Computed values

Task: estimate the r²SCAN result for ScNi3B [Pm-3m, No. 221].
Answer: crystallographic density Dx 6.59 g/cc, energy relative to competing phases 114 meV per atom, energy of cohesion 5.24 eV per atom and electronic density of states at the Fermi level N(EF) 0.73 per eV per atom

Task: estimate the r²SCAN result for Mn3Ir2Au [P4/mmm, No. 123].
Answer: crystallographic density Dx 14.24 g/cc, energy of cohesion 4.99 eV per atom and electronic density of states at the Fermi level N(EF) 0.414 per eV per atom